Computed values

Zr2Nb4C3P3 (C2/c, No. 15) by r²SCAN → mean Zr Bader volume 11.9 Å³, mean Nb Bader volume 12.5 Å³, mean C Bader volume 12.8 Å³, mean P Bader volume 19.7 Å³
V2Ru5GaB2 (P4/mbm, No. 127) by r²SCAN → mean V Bader volume 9.9 Å³, mean Ru Bader volume 15.4 Å³, mean Ga Bader volume 10.7 Å³, mean B Bader volume 6.8 Å³
Al6C3N2 (R-3m, No. 166) by r²SCAN → mean Al Bader volume 4.2 Å³, mean C Bader volume 20.2 Å³, mean N Bader volume 18.8 Å³
C8H16N2NiS2 (C2/c) by r²SCAN+rVV10 → mean N Bader volume 7.9 Å³, mean H Bader volume 6.0 Å³, mean Ni Bader volume 14.3 Å³, mean C Bader volume 7.9 Å³, mean S Bader volume 28.1 Å³
YNi4 (C2/m, No. 12) by r²SCAN → mean Y Bader volume 13.9 Å³, mean Ni Bader volume 13.4 Å³
CaMgGa (P-62m, No. 189) by r²SCAN → mean Ca Bader volume 15.6 Å³, mean Mg Bader volume 10.6 Å³, mean Ga Bader volume 46.6 Å³
Fr2LiAmBr6 (Fm-3m, No. 225) by r²SCAN+rVV10 → mean Fr Bader volume 43.0 Å³, mean Li Bader volume 3.9 Å³, mean Am Bader volume 20.3 Å³, mean Br Bader volume 39.0 Å³
WCoRh2 (Amm2, No. 38) by r²SCAN → mean W Bader volume 13.4 Å³, mean Co Bader volume 11.0 Å³, mean Rh Bader volume 14.6 Å³
NiMn15O32 (R-3m, No. 166) by r²SCAN+U → mean Ni Bader volume 6.8 Å³, mean Mn Bader volume 6.8 Å³, mean O Bader volume 13.0 Å³
LaTa(PO4)2(SO4) (Cc, No. 9) by r²SCAN → mean La Bader volume 20.2 Å³, mean Ta Bader volume 9.2 Å³, mean P Bader volume 2.8 Å³, mean S Bader volume 3.4 Å³, mean O Bader volume 16.8 Å³
Pt5Cu2Sn (Pbam) by r²SCAN → mean Pt Bader volume 17.1 Å³, mean Cu Bader volume 10.4 Å³, mean Sn Bader volume 13.6 Å³
SrCo2C2 (I4/mmm, No. 139) by r²SCAN → mean Sr Bader volume 16.8 Å³, mean Co Bader volume 9.6 Å³, mean C Bader volume 12.6 Å³
ScTa3Mn8 (Cm, No. 8) by r²SCAN → mean Sc Bader volume 10.5 Å³, mean Ta Bader volume 17.5 Å³, mean Mn Bader volume 14.2 Å³
Sr2CuAg (Amm2, No. 38) by r²SCAN → mean Sr Bader volume 23.7 Å³, mean Cu Bader volume 34.1 Å³, mean Ag Bader volume 38.5 Å³
Sc12AgAl3 (P4/mmm, No. 123) by r²SCAN → mean Sc Bader volume 15.9 Å³, mean Ag Bader volume 37.2 Å³, mean Al Bader volume 36.7 Å³
AcMo3(BO3)4 (R32, No. 155) by r²SCAN+U → mean Ac Bader volume 21.1 Å³, mean Mo Bader volume 12.7 Å³, mean B Bader volume 1.5 Å³, mean O Bader volume 13.7 Å³